Calculated properties

Compound	Symmetry	Functional	Gravimetric heat capacity (T = 300 K) [J g⁻¹ K⁻¹]
ordered Mg0.5Zn0.5Se	P-4m2	r2SCAN+rVV10	0.377
ordered ZnTe0.5Se0.5	P-4m2	r2SCAN+rVV10	0.285
ordered Cd0.75Zn0.25Se	P-43m	r2SCAN+rVV10	0.267
ordered Hf0.5Zr0.5O2	Cmmm	r²SCAN	0.349
orthorhombic germanium monosulfide	-	r2SCAN+rVV10	0.444